Computed values

r2SCAN run on MgRh2PtB [P4/mmm] finished: interband ε2 (0.5 eV) = 20, interband ε2 (0.75 eV) = 18, interband ε2 (1 eV) = 18, interband ε2 (1.25 eV) = 23, interband ε2 (1.5 eV) = 34, interband ε2 (2 eV) = 29
r2SCAN run on PtPb4/β-Ga2O3(-201) stack finished: interface energy = 0.85 J/m²
r2SCAN+U run on CoTi(SO4)3 [Cc] finished: energy above hull = 0.0 meV/atom, density = 2.83 g/cm³
HSE06 run on Ni3RhZr8 [No. 89] finished: density of states within about 0.4 eV of the Fermi level = 0.797 states/eV per atom, shear modulus (Hill average) = 12.07 GPa, Young's modulus (Hill average) = 35.11 GPa, highest zone-centre vibration of the computed cell = 217.2 cm⁻¹, energy of mixing from RhZr2 and NiZr2 in the I4/mcm structure = -4.017 meV/atom, Poisson's ratio (Hill average) = 0.454